monoclinic SnZrF₆ [P2/c], Sn on the Zr site (SnZr), at the defect's most favorable μ limit | r²SCAN+rVV10 with HSE06 band edges (remark: further charges may be stable) | E_f(q = -1, EF = E_VBM) 3.94 eV | E_f(q = -2, EF = E_VBM) 6.30 eV
hexagonal CuCaP [P6₃/mmc], Sm dopant on a Ca site (SmCa), at the defect's most favorable μ limit | r²SCAN with HSE06 band edges | E_f(q = +1, EF = E_VBM) 0.56 eV | E_f(q = 0, EF = E_VBM) 0.82 eV
tetragonal Cd₃Mg₂Se₅ [I4̄m2], vacancy on the Mg sublattice (VMg), at the defect's most favorable μ limit | r²SCAN+rVV10 with HSE06 band edges | E_f(q = -2, EF = E_VBM) 4.25 eV
wurtzite-stannite SnHgAg₂Se₄, Ni dopant on a Sn site (NiSn), at the defect's most favorable μ limit | r²SCAN+rVV10 with HSE06 band edges | E_f(q = +2, EF = E_VBM) 1.87 eV | E_f(q = +1, EF = E_VBM) 1.27 eV | E_f(q = -1, EF = E_VBM) 1.60 eV | E_f(q = -2, EF = E_VBM) 2.47 eV
trigonal Ga₃Sr₃SbSi₂O₁₄ [P321], Al dopant on a Si site (AlSi), at the defect's most favorable μ limit | r²SCAN with HSE06 band edges | E_f(q = +2, EF = E_VBM) 1.40 eV | E_f(q = +1, EF = E_VBM) 1.08 eV | E_f(q = 0, EF = E_VBM) 1.67 eV | E_f(q = -1, EF = E_VBM) 3.14 eV
tetragonal InMg₂AgSe₄ [I4̄2m], Li dopant on a Mg site (LiMg), at the defect's most favorable μ limit | r²SCAN+rVV10 with HSE06 band edges (remark: further charges may be stable) | E_f(q = +1, EF = E_VBM) 1.47 eV | E_f(q = 0, EF = E_VBM) 1.02 eV | E_f(q = -1, EF = E_VBM) 1.51 eV
alpha-BaZn2As2 [Pnma], Ba vacancy, in the growth that favours it most | r²SCAN with HSE06 band edges | E_f(q = 0, EF = E_VBM) 0.73 eV | E_f(q = -1, EF = E_VBM) 0.74 eV | E_f(q = -2, EF = E_VBM) 0.78 eV
tetragonal Zn₂HgMgSe₄ [I4̄2m], Li dopant on a Mg site (LiMg), at the defect's most favorable μ limit | r²SCAN+rVV10 with HSE06 band edges | E_f(q = +1, EF = E_VBM) 0.59 eV | E_f(q = -1, EF = E_VBM) 1.11 eV
tetragonal AlAgSiSe₄ [I4̄], Sr dopant on an Ag site (SrAg), at the defect's most favorable μ limit | r²SCAN+rVV10 with HSE06 band edges | E_f(q = +1, EF = E_VBM) 0.60 eV | E_f(q = -1, EF = E_VBM) 5.83 eV
scheelite-type ZrSiO₄, O interstitial (Oᵢ), at the defect's most favorable μ limit | r²SCAN with HSE06 band edges | E_f(q = +2, EF = E_VBM) 2.04 eV | E_f(q = +1, EF = E_VBM) 2.65 eV | E_f(q = 0, EF = E_VBM) 3.85 eV | E_f(q = -1, EF = E_VBM) 7.57 eV | E_f(q = -2, EF = E_VBM) 10.05 eV
rock-salt BaTe [Fm-3m], Te vacancy, in the growth that favours it most | r²SCAN+rVV10 with HSE06 band edges (remark: further charges may be stable) | E_f(q = +2, EF = E_VBM) -2.90 eV | E_f(q = +1, EF = E_VBM) -1.75 eV | E_f(q = 0, EF = E_VBM) 0.50 eV
tetragonal ZnCdMg₂Se₄ [I4̄2m], vacancy on the Zn sublattice (VZn), at the defect's most favorable μ limit | r²SCAN+rVV10 with HSE06 band edges (remark: further charges may be stable) | E_f(q = +3, EF = E_VBM) 1.67 eV | E_f(q = +2, EF = E_VBM) 1.45 eV | E_f(q = 0, EF = E_VBM) 2.61 eV | E_f(q = -1, EF = E_VBM) 3.13 eV | E_f(q = -2, EF = E_VBM) 4.69 eV